At the r2SCAN with HSE06 band edges level, the O self-interstitial in yttrium gallium garnet (space group Ia-3d, no. 230) (growth conditions most conducive to defect formation) (remark: further charges may be stable) shows a defect formation energy ΔHD,q (q = +2, EF = EV) of 1.64 eV, a defect formation energy ΔHD,q (q = +1, EF = EV) of 1.93 eV, a defect formation energy ΔHD,q (q = 0, EF = EV) of 3.14 eV, a defect formation energy ΔHD,q (q = -1, EF = EV) of 6.60 eV and a defect formation energy ΔHD,q (q = -2, EF = EV) of 9.94 eV.
According to r2SCAN with HSE06 band edges, a vacant Ga site in chalcopyrite silver gallium selenide (space group I-42d, no. 122) (growth conditions most conducive to defect formation) has a defect formation energy ΔHD,q (q = +2, EF = EV) of 1.89 eV, a defect formation energy ΔHD,q (q = +1, EF = EV) of 2.12 eV, a defect formation energy ΔHD,q (q = -2, EF = EV) of 3.17 eV and a defect formation energy ΔHD,q (q = -3, EF = EV) of 4.39 eV.
According to r2SCAN with HSE06 band edges, a Ti interstitial defect in aluminum nitride (growth conditions most conducive to defect formation) has a defect formation energy ΔHD,q (q = +4, EF = EV) of -2.21 eV, a defect formation energy ΔHD,q (q = +1, EF = EV) of 5.14 eV, a defect formation energy ΔHD,q (q = 0, EF = EV) of 9.87 eV and a defect formation energy ΔHD,q (q = -1, EF = EV) of 15.60 eV.
According to r2SCAN+rVV10 with HSE06 band edges, a vacant Se site in tetraindium triselenide (space group Pnnm, no. 58) (Wyckoff position 4g (0.34, 0.42, 0), chemical potential limit giving the lowest defect formation energy) (remark: further charges may be stable) has a defect formation energy ΔHD,q (q = +2, EF = EV) of 0.92 eV, a defect formation energy ΔHD,q (q = 0, EF = EV) of 0.92 eV, a defect formation energy ΔHD,q (q = -1, EF = EV) of 1.83 eV and a defect formation energy ΔHD,q (q = -2, EF = EV) of 2.74 eV.
According to r2SCAN with HSE06 band edges, N on O's site in Pb2ZrTiO6 (space group R3m) (site 9b at 0.18 0.82 0.8, in the growth that favours it most) has a defect formation energy ΔHD,q (q = +2, EF = EV) of 0.99 eV, a defect formation energy ΔHD,q (q = 0, EF = EV) of 3.58 eV and a defect formation energy ΔHD,q (q = -1, EF = EV) of 4.62 eV.
According to r2SCAN with HSE06 band edges, interstitial H in perovskite CaZrS3 (space group Pnma) (in the growth that favours it most) has a defect formation energy ΔHD,q (q = +1, EF = EV) of -0.30 eV and a defect formation energy ΔHD,q (q = -1, EF = EV) of 3.54 eV.
At the r2SCAN+rVV10 with HSE06 band edges level, F on Te's site in Mg2CdZn2Te5 (space group I-4m2) (site 4f at 0 0.5 0.65, in the growth that favours it most) shows a defect formation energy ΔHD,q (q = +1, EF = EV) of 0.44 eV, a defect formation energy ΔHD,q (q = -1, EF = EV) of 3.74 eV, a defect formation energy ΔHD,q (q = -2, EF = EV) of 6.55 eV and a defect formation energy ΔHD,q (q = -3, EF = EV) of 8.97 eV.
According to r2SCAN+rVV10 with HSE06 band edges, a vacant K site in K2LiInAs2 (space group Cmce, no. 64) (Wyck. 8e, frac. coords 0.25 0.18 0.25, defect's lowest-energy growth limit) has a defect formation energy ΔHD,q (q = 0, EF = EV) of 0.92 eV and a defect formation energy ΔHD,q (q = -1, EF = EV) of 0.98 eV.